## Fe3Sm4B6 (#12)
DFT (r2SCAN) results
bulk modulus: 95 GPa

## ZnSr2Ba2 (#139)
DFT (r2SCAN) results
remark: metallic, and in good metals electrons carry most of the heat
bulk over shear modulus: 1.60
longitudinal sound speed: 2.71 km/s
transverse sound speed: 1.58 km/s
mean sound speed: 1.75 km/s
Debye temperature: 142 K
minimum lattice thermal conductivity: 0.24 W/(m K)

## HfZr2ZnO (Cmc21)
hybrid DFT (HSE06) results
theoretical band gap: 0.0 eV

## Sr2Pt3Zn4 (Cmce)
DFT (r2SCAN) results
volume: 19 Å³/atom

## Pd2GdSi2 (#139)
LDA (VWN) results
magnetic moment: 1.4 μB/atom

## U2Ac2O7 (#227)
r²SCAN+U shifted to the HSE06 gap results
refractive index at long wavelengths: 2.08
electronic permittivity: 4.34
refractive index at 589 nm: 2.23
onset of direct absorption at 1 per μm: 2.11 eV
theoretical onset above band gap: 0.40 eV
onset of direct absorption at 10 per μm: 5.53 eV

## zincblende ZnS, hole-type charge carriers
PBEsol on HSE06 bands + spin-orbit coupling results
remark: The power factor isn't converged with the carriers' mesh of wavevectors
highest phonon energy: 42 meV

## Sc/Si(100) interface
DFT (r2SCAN) results
interface energy: -2.00 J/m²

## Ba7CaCd2 (P1)
HISS results
density of states within about 0.4 eV of the Fermi level: 1.068 states/eV per atom
energy of mixing from Ca4Cd and Ba4Cd in the I4/m structure: 7.909 meV/atom

## Ag3NO3Se (#161), Ge dopant on a N site, substituted fraction x = 1/4
DFT (r2SCAN) results
lattice constant a: 8.532 Å
lattice constant c: 11.81 Å
mean distance from the doped site to its nearest neighbour: 2.446 Å
change in volume per atom: 3.921 %

## amorphous As17Ge15Sb5Te63
r²SCAN+rVV10 results
remark: a learned potential made the glass
harmonic heat capacity (500 K): 0.224 J/(g K)
harmonic heat capacity (600 K): 0.225 J/(g K)

## cubic MnCsCl3
DFT (r2SCAN) results
magnetic moment: 0.0 μB/atom